CrPSeS₃ (C2/m, monoclinic) / r2SCAN+rVV10 / zz component of the Se electric-field-gradient tensor in its principal axis system: 33.5 ×10²¹ V/m² / quadrupole asymmetry parameter for selenium: 0.08
CrP₂O₇ (C2/c, monoclinic) / r2SCAN+U / zz component of the Cr electric-field-gradient tensor in its principal axis system: -8.65 ×10²¹ V/m² / quadrupole asymmetry parameter for chromium: 0.44 / modulus of the chromium nuclear quadrupole coupling e²Qq/h: 31.4 MHz / highest Cr NQR frequency: 16.2 MHz
ScCu₄Zn₂ (I4/mmm, tetragonal) / DFT-r2SCAN / zz component of the Sc electric-field-gradient tensor in its principal axis system: -1.10 ×10²¹ V/m² / quadrupole asymmetry parameter for scandium: 0.00 / modulus of the scandium nuclear quadrupole coupling e²Qq/h: 5.86 MHz / highest Sc NQR frequency: 1.26 MHz / zz component of the Cu electric-field-gradient tensor in its principal axis system: 1.62 ×10²¹ V/m² / quadrupole asymmetry parameter for copper: 0.37
Tl₃Mn₂VTe₆ (C2/m, monoclinic) / r2SCAN+rVV10 / zz component of the Mn electric-field-gradient tensor in its principal axis system: 0.47 ×10²¹ V/m² / quadrupole asymmetry parameter for manganese: 0.52 / modulus of the manganese nuclear quadrupole coupling e²Qq/h: 3.75 MHz / highest Mn NQR frequency: 1.07 MHz / zz component of the V electric-field-gradient tensor in its principal axis system: 1.26 ×10²¹ V/m² / quadrupole asymmetry parameter for vanadium: 0.53
SrRh₂P₂ (I4/mmm, tetragonal) / DFT-r2SCAN / zz component of the P electric-field-gradient tensor in its principal axis system: -2.26 ×10²¹ V/m² / quadrupole asymmetry parameter for phosphorus: 0.00
Y₃Ni₂Al₇ (R3̄m, rhombohedral) / DFT-r2SCAN / zz component of the Ni electric-field-gradient tensor in its principal axis system: 1.04 ×10²¹ V/m² / quadrupole asymmetry parameter for nickel: 0.00 / modulus of the nickel nuclear quadrupole coupling e²Qq/h: 4.08 MHz / highest Ni NQR frequency: 2.04 MHz
Sr₃CeFe₂O₉ (P3̄m1, trigonal) / r2SCAN+U / zz component of the Fe electric-field-gradient tensor in its principal axis system: 0.52 ×10²¹ V/m² / quadrupole asymmetry parameter for iron: 0.00
C₁₄H₁₂Cl₄Sn (C2/c, monoclinic) / r2SCAN+rVV10 / zz component of the Sn electric-field-gradient tensor in its principal axis system: -38.6 ×10²¹ V/m² / quadrupole asymmetry parameter for tin: 0.32
AgSbO(SeO3)2 (Cmcm) / r2SCAN+rVV10 / zz component of the Se electric-field-gradient tensor in its principal axis system: -39.2 ×10²¹ V/m² / quadrupole asymmetry parameter for selenium: 0.41
CaY₂S₄ (Pnma, orthorhombic) / DFT-r2SCAN / zz component of the Ca electric-field-gradient tensor in its principal axis system: 0.68 ×10²¹ V/m² / quadrupole asymmetry parameter for calcium: 0.63 / modulus of the calcium nuclear quadrupole coupling e²Qq/h: 0.672 MHz / highest Ca NQR frequency: 0.138 MHz
Rb7H5Se (Cmcm) / r2SCAN+rVV10 / zz component of the Se electric-field-gradient tensor in its principal axis system: -8.49 ×10²¹ V/m² / quadrupole asymmetry parameter for selenium: 0.07
Sr₅Ag₂Bi₅ (C2/m, monoclinic) / r2SCAN+rVV10 / zz component of the Ag electric-field-gradient tensor in its principal axis system: 13.2 ×10²¹ V/m² / quadrupole asymmetry parameter for silver: 0.17
AuSc3N2 (P63/mmc) / DFT-r2SCAN / zz component of the N electric-field-gradient tensor in its principal axis system: 0.13 ×10²¹ V/m² / quadrupole asymmetry parameter for nitrogen: 0.00 / modulus of the nitrogen nuclear quadrupole coupling e²Qq/h: 0.066 MHz / highest N NQR frequency: 0.050 MHz
Hf₃SiO₈ (P4̄3m, cubic) / DFT-r2SCAN / zz component of the Hf electric-field-gradient tensor in its principal axis system: -41.9 ×10²¹ V/m² / quadrupole asymmetry parameter for hafnium: 0.00 / modulus of the hafnium nuclear quadrupole coupling e²Qq/h: 3415 MHz / highest Hf NQR frequency: 732 MHz / zz component of the Si electric-field-gradient tensor in its principal axis system: 0.00 ×10²¹ V/m²
LiPF₆ (R3̄, rhombohedral) / DFT-r2SCAN / zz component of the Li electric-field-gradient tensor in its principal axis system: -0.015 ×10²¹ V/m² / quadrupole asymmetry parameter for lithium: 0.00 / modulus of the lithium nuclear quadrupole coupling e²Qq/h: 0.015 MHz / highest Li NQR frequency: 0.007 MHz / zz component of the P electric-field-gradient tensor in its principal axis system: -0.067 ×10²¹ V/m² / quadrupole asymmetry parameter for phosphorus: 0.00
RbLaTiS₄ (P2₁/m, monoclinic) / r2SCAN+rVV10 / zz component of the Rb electric-field-gradient tensor in its principal axis system: 1.93 ×10²¹ V/m² / quadrupole asymmetry parameter for rubidium: 0.34 / modulus of the rubidium nuclear quadrupole coupling e²Qq/h: 6.23 MHz / highest Rb NQR frequency: 3.17 MHz / zz component of the La electric-field-gradient tensor in its principal axis system: 9.88 ×10²¹ V/m² / quadrupole asymmetry parameter for lanthanum: 0.47